| Compound | Space group | System | Method | Remark | Result | expt. |
|---|---|---|---|---|---|---|
| SiN$_{1.333}$ glass | - | gallium atom occupying a silicon site, arithmetic mean over sites | HSE06 | this method failed its lab check in oxides; a learned potential made the glass; the carrier often lies away from the defect | (0/-1) CTL above the VBM 0.71 eV; (0/-1) CTL below the CBM 3.50 eV; (-1/-2) CTL above the VBM 3.29 eV; (-1/-2) CTL below the CBM 0.92 eV; (-2/-3) CTL above the VBM 3.68 eV; (-2/-3) CTL below the CBM 0.53 eV | - |
| Tl$_2$PbCuF$_6$ | #2 | - | r2SCAN+U | - | average Bader charge of Tl 0.87 e; average Bader charge of Pb 1.59 e; average Bader charge of Cu 1.43 e; average Bader charge of F -0.79 e | - |
| C$_{12}$H$_{11}$BrN$_2$O | #2 | - | HSE06 | - | calculated smallest valence-to-conduction band separation at the same k-point 3.04 eV; calculated electronic band gap E$_g$ with SOC included 2.92 eV | - |
| KTaP2O6(P2O7) | P212121 | interstitial K | HSE06 | further charges may be stable | (+1/0) CTL above the VBM 4.78 eV; (+1/0) CTL below the CBM 0.65 eV | - |
| Ag$_2$GaSnTe$_4$ | #42 | - | r2SCAN+rVV10 | - | E$_f$ -0.17 eV per atom | - |
| Zr$_3$O$_3$N$_2$ | #8 | electrons as charge carriers | r2SCAN with spin–orbit coupling | - | Seebeck coefficient (1e+18 cm⁻³ doping, 600 K) -648 uV/K; Seebeck coefficient (1e+19 cm⁻³ doping, 600 K) -450 uV/K; Seebeck coefficient (1e+20 cm⁻³ doping, 600 K) -254 uV/K; Seebeck coefficient (1e+21 cm⁻³ doping, 600 K) -76 uV/K | - |
| marcasite-type osmium ditelluride | - | - | r2SCAN | - | E$_f$ -0.15 eV per atom | - |
| Y2MgBi | P4/mmm | - | r2SCAN+rVV10 | - | imaginary part of the interband dielectric function at 0.5 eV 4.9; imaginary part of the interband dielectric function at 0.75 eV 11; imaginary part of the interband dielectric function at 1 eV 18; imaginary part of the interband dielectric function at 1.25 eV 23; imaginary part of the interband dielectric function at 1.5 eV 27; imaginary part of the interband dielectric function at 2 eV 21 | - |
| MnRhPtZn | #216 | - | PBEsol | - | wavenumber of the lowest-lying optical phonon at the Brillouin zone centre (negative if imaginary) 155.5 cm-1 | - |
| HfCrP | #189 | - | r2SCAN | - | slope of ln(magnetic moment) vs. ln(volume) 1.61; bulk modulus −V(∂P/∂V) 168 GPa | - |
| HfC/SiGe(001) metal-semiconductor junction | - | - | r2SCAN with HSE06 band edges | this method failed its lab check | n-type Schottky barrier 0.65 eV; p-type Schottky barrier 0.39 eV | - |
| CdZnSi$_2$As$_4$ | #82 | - | r2SCAN | - | calculated electronic band gap 1.28 eV | - |
| Ti$_3$Ir$_2$Ge$_3$ | #189 | - | r2SCAN | - | Ti 3d PDOS at E$_F$ (states/eV/Ti atom) 0.68; Ir 5d PDOS at E$_F$ (states/eV/Ir atom) 0.27; Ge 4s PDOS at E$_F$ (states/eV/Ge atom) 0.019; Ge 4p PDOS at E$_F$ (states/eV/Ge atom) 0.17 | - |
| BaHfAs$_2$O$_8$ | #12 | - | r2SCAN | without LO-TO splitting | highest optical phonon frequency at Γ 960 cm-1 | - |
| AlB2-type titanium diboride | - | uniaxially strained by +3.6% along [11$\bar{2}$0] | HSE06 | - | calculated electronic band gap 0.00 eV | unstrained TiB2 (P6/mmm): band gap 0 eV (a metal, no gap) |
| KCaReH$_9$ | #62 | - | r2SCAN | - | Fermi-level density of states 0.12 per eV per atom | - |
| Se2F | P1 | - | HSE06 | - | calculated electronic band gap 1.13 eV | - |
| SrPd$_3$Hf$_4$O$_{12}$ | #204 | - | r2SCAN | - | quadrupole asymmetry parameter for oxygen 0.35; abs(C$_Q$) for O 4.38 MHz; highest NQR transition frequency for O 1.29 MHz | - |
| LiNpMo2O8 | C2 | - | r2SCAN+U | - | magnitude of m$_s$(Np) with SOC 3.29 μ_B; total spin magnetic moment with spin-orbit coupling 3.88 μB per formula unit | - |
| ordered CdTe$_{0.25}$Se$_{0.75}$ | #215 | interstitial lithium atom | r2SCAN+rVV10 | may include the filling of a band | binding energy of a single interstitial Li atom 0.52 eV; insertion voltage for a single Li atom 0.52 V | - |
| Rb2HfI2Cl4 | I4/mmm | - | r2SCAN+rVV10 shifted to the HSE06 gap | - | n$_∞$ 1.86; high-frequency dielectric constant 3.46; n(589 nm) 1.92; optical anisotropy Δn in the long-wavelength limit 0.085; Δn(589 nm) 0.106; Abbe number V$_d$ 21 | - |
| Al$_{24.7}$Si$_{12.7}$O$_{62.5}$ glass | - | - | r2SCAN+rVV10 | a learned potential made the glass | mass density 2.886 g/cm3; Young modulus 125.773 GPa; average coordination number of the cations 4.321; average bond length 1.749 Å; energy of formation -3.093 eV per atom | - |
| B$_4$O$_5$F$_2$ | #12 | - | r2SCAN+rVV10 shifted to the HSE06 gap | - | index of refraction at 589 nm for light polarized 66° from the c-axis 1.41; refractive index at 589 nm for light polarized at 22° to a 1.52; refractive index along the b axis at 589 nm 1.56 | - |
| K2Pt3Se4 | Fmmm | - | HSE06 | - | calculated electronic band gap 1.82 eV | - |
| silicon | #11 | - | r2SCAN | - | mean atoms-in-molecules (AIM) basin volume for Si 20.8 Å3 | - |
| Nb$_2$VO$_6$ | #136 | (110)-oriented surface, outermost layer 3 O, subsurface Nb$_4$V$_2$O$_6$ | r2SCAN | - | azimuthally averaged tensile surface stress 1.1 N/m | - |
| MgTi$_2$Pt$_2$ | #127 | - | r2SCAN | - | d$_{NN}$(Ti–Pt) 2.61 Å; d$_{NN}$(Mg–Pt) 2.89 Å | - |
| Al$_4$Ni$_3$Ag | #115 | +1.6% strain along [001], no Poisson relaxation | optB88-vdW | - | average DOS within approximately ±0.2 eV of the Fermi level 0.333 states/eV per atom | - |
| Al$_{0.125}$Ga$_{0.875}$As$_{0.3125}$P$_{0.6875}$–Al$_{0.5}$Ga$_{0.5}$P heterointerface, coherently strained to (001)-oriented GaP | - | - | HSE06 with spin–orbit coupling | - | band offset CBM(Al$_{0.5}$Ga$_{0.5}$P) − CBM(Al$_{0.125}$Ga$_{0.875}$As$_{0.3125}$P$_{0.6875}$) -0.227 eV; band offset VBM(Al$_{0.125}$Ga$_{0.875}$As$_{0.3125}$P$_{0.6875}$) − VBM(Al$_{0.5}$Ga$_{0.5}$P) 0.490 eV; calculated band gap E$_g$ of Al$_{0.125}$Ga$_{0.875}$As$_{0.3125}$P$_{0.6875}$ 1.950 eV; calculated band gap E$_g$ of Al$_{0.5}$Ga$_{0.5}$P 2.213 eV | - |
| Hf$_3$Pd$_{12}$Al | #123 | - | r2SCAN | - | bulk modulus 191 GPa | - |
| NaTiF$_5$ | #15 | - | r2SCAN shifted to the HSE06 gap | - | absorption threshold for vertical transitions at α = 1 μm⁻¹ 6.86 eV; calculated optical absorption onset relative to E$_g$ 0.55 eV; absorption threshold for vertical transitions at α = 10 μm⁻¹ 7.06 eV; optical absorption coefficient for vertical transitions at a wavelength of 589 nm 0.00 per μm; η$_{max}$ of an ideal 0.5 μm thick solar cell (direct transitions only) 0.0 % | - |
| CdZnSe2 | P3m1 | - | r2SCAN+rVV10 and r2SCAN | - | elastic constant C$_{11}$ 83.0 GPa; elastic constant C$_{12}$ 46.4 GPa; elastic constant C$_{13}$ 40.7 GPa; elastic constant C$_{33}$ 110 GPa; elastic constant C$_{44}$ 16.1 GPa; elastic constant C$_{14}$ 0.3 GPa | - |